{"compound": "Cu₂Ca₃Sr", "space_group": "P4mm", "method": "PBEsol", "unit cell volume [Å³]": 171.5, "number of formula units Z": 1}
{"compound": "Cu₄PdPt₄", "space_group": "I4/mmm", "method": "PET-OMAD-S (machine-learned potential)", "unit cell volume (Z = 2) [Å³]": 242.5, "volume per atom [Å³]": 13.47}